Rh5Ca2B4 (No. 69) | r2SCAN | Cp(300 K): 234 J/(mol K) | specific heat c at T = 300 K: 0.367 kJ/(kg K) | electronic part of the specific heat: 2 J/(mol K)
FeB-type TiSi | r2SCAN | Cp(300 K): 42.8 J/(mol K) | specific heat c at T = 300 K: 0.564 kJ/(kg K) | electronic part of the specific heat: 0.4 J/(mol K); vs measured: heat capacity 45.4 J/(mol K) (298 K)
NbTi7N8 (No. 225) | r2SCAN | Cp(300 K): 310 J/(mol K) | specific heat c at T = 300 K: 0.574 kJ/(kg K) | electronic part of the specific heat: 5 J/(mol K)
Fe3Al2Si4 (Cmcm) | r2SCAN | Cp(300 K): 191.7 J/(mol K) | specific heat c at T = 300 K: 0.573 kJ/(kg K) | electronic part of the specific heat: 1.8 J/(mol K)
ScGe2 (Cmcm) | r2SCAN | Cp(300 K): 72.9 J/(mol K) | specific heat c at T = 300 K: 0.384 kJ/(kg K) | electronic part of the specific heat: 0.9 J/(mol K)
AlB2-type NbB2 (P6/mmm) | r2SCAN | Cp(300 K): 50.4 J/(mol K) | specific heat c at T = 300 K: 0.441 kJ/(kg K) | electronic part of the specific heat: 0.6 J/(mol K); vs measured: heat capacity 48 J/(mol K) (hexagonal)
TiZrAs (No. 139) | r2SCAN | Cp(300 K): 70.8 J/(mol K) | specific heat c at T = 300 K: 0.331 kJ/(kg K) | electronic part of the specific heat: 1.2 J/(mol K)
Cr (No. 229) | r2SCAN | Cp(300 K): 22.8 J/(mol K) | specific heat c at T = 300 K: 0.439 kJ/(kg K) | electronic part of the specific heat: 0.1 J/(mol K); vs measured: heat capacity 23.4 J/(mol K) (273 to 373 K, mean over range)
MnIr3 (Pm-3m) | r2SCAN | Cp(300 K): 99.6 J/(mol K) | specific heat c at T = 300 K: 0.158 kJ/(kg K) | electronic part of the specific heat: 2.8 J/(mol K)
InRhCa (No. 62) | r2SCAN | Cp(300 K): 74.7 J/(mol K) | specific heat c at T = 300 K: 0.289 kJ/(kg K) | electronic part of the specific heat: 0.9 J/(mol K)
C49 HfSi2 (Cmcm) | r2SCAN | Cp(300 K): 67.2 J/(mol K) | specific heat c at T = 300 K: 0.286 kJ/(kg K) | electronic part of the specific heat: 0.6 J/(mol K); vs measured: heat capacity 66.53 J/(mol K) (298.15 K)
SnGe3 (No. 115) | r2SCAN | Cp(300 K): 94.4 J/(mol K) | specific heat c at T = 300 K: 0.280 kJ/(kg K)
GaTi3C2 MAX phase | r2SCAN | Cp(300 K): 115.2 J/(mol K) | specific heat c at T = 300 K: 0.486 kJ/(kg K) | electronic part of the specific heat: 1.2 J/(mol K)
TiGeSi (No. 15) | r2SCAN | Cp(300 K): 69.3 J/(mol K) | specific heat c at T = 300 K: 0.466 kJ/(kg K) | electronic part of the specific heat: 0.6 J/(mol K)
NiBiSe (No. 198) | r2SCAN | Cp(300 K): 74.4 J/(mol K) | specific heat c at T = 300 K: 0.215 kJ/(kg K) | electronic part of the specific heat: 0.9 J/(mol K)
Cr3AlB4 (Pmmm) | r2SCAN | Cp(300 K): 136.0 J/(mol K) | specific heat c at T = 300 K: 0.602 kJ/(kg K) | electronic part of the specific heat: 1.6 J/(mol K)
CdYb (No. 221) | r2SCAN | Cp(300 K): 52.4 J/(mol K) | specific heat c at T = 300 K: 0.183 kJ/(kg K) | electronic part of the specific heat: 2.0 J/(mol K)
Al3Ti (No. 139) | r2SCAN | Cp(300 K): 89.2 J/(mol K) | specific heat c at T = 300 K: 0.691 kJ/(kg K) | electronic part of the specific heat: 0.8 J/(mol K)
Ni9Ti2Zr (No. 166) | r2SCAN | Cp(300 K): 282 J/(mol K) | specific heat c at T = 300 K: 0.394 kJ/(kg K) | electronic part of the specific heat: 1 J/(mol K)
Rh (No. 225) | r2SCAN | Cp(300 K): 24.9 J/(mol K) | specific heat c at T = 300 K: 0.242 kJ/(kg K) | electronic part of the specific heat: 0.9 J/(mol K); vs measured: heat capacity 24.98 J/(mol K) (fcc, 298.15 K)
RhO2 (No. 136) | r2SCAN | Cp(300 K): 53.7 J/(mol K) | specific heat c at T = 300 K: 0.397 kJ/(kg K) | electronic part of the specific heat: 1.2 J/(mol K)
2H-NbSe2 (P63/mmc) | r²SCAN+rVV10 | Cp(300 K): 71.4 J/(mol K) | specific heat c at T = 300 K: 0.284 kJ/(kg K) | electronic part of the specific heat: 0.9 J/(mol K); vs measured: heat capacity 73.52 J/(mol K) (298.15 K)
AlTa3C2 MAX phase | r2SCAN | Cp(300 K): 118.2 J/(mol K) | specific heat c at T = 300 K: 0.199 kJ/(kg K) | electronic part of the specific heat: 0.6 J/(mol K)
thiospinel Ir2CuS4 | r2SCAN | Cp(300 K): 159.6 J/(mol K) | specific heat c at T = 300 K: 0.277 kJ/(kg K) | electronic part of the specific heat: 2.8 J/(mol K)
inverse perovskite InSc3N | r2SCAN | Cp(300 K): 112.0 J/(mol K) | specific heat c at T = 300 K: 0.425 kJ/(kg K) | electronic part of the specific heat: 1.5 J/(mol K)
Cu2AgSbS4 (No. 121) | r2SCAN | Cp(300 K): 188.0 J/(mol K) | specific heat c at T = 300 K: 0.387 kJ/(kg K)
Nb3AsTe3 (No. 176) | r2SCAN | Cp(300 K): 170.1 J/(mol K) | specific heat c at T = 300 K: 0.231 kJ/(kg K) | electronic part of the specific heat: 2.1 J/(mol K)
Y3Pd2Si3 (Cmcm) | r2SCAN | Cp(300 K): 191.2 J/(mol K) | specific heat c at T = 300 K: 0.340 kJ/(kg K) | electronic part of the specific heat: 1.6 J/(mol K)
YCo12B6 (R-3m) | r2SCAN | Cp(300 K): 399 J/(mol K) | specific heat c at T = 300 K: 0.464 kJ/(kg K) | electronic part of the specific heat: 10 J/(mol K)